Calculated properties

DFT-r2SCAN run on Ca5Mg4In (P4/mmm) finished: Drude plasma energy ħΩ_p = 4.92 eV, rms Fermi velocity ⟨v_F²⟩^(1/2) = 6.37 ×10⁵ m/s, figure of merit ρ_0λ = 13.9 ×10⁻¹⁶ Ω m², minimum plasma frequency = 4.69 eV, ħω_p (max) = 5.03 eV, ρ × λ (best axis) = 13.3 ×10⁻¹⁶ Ω m²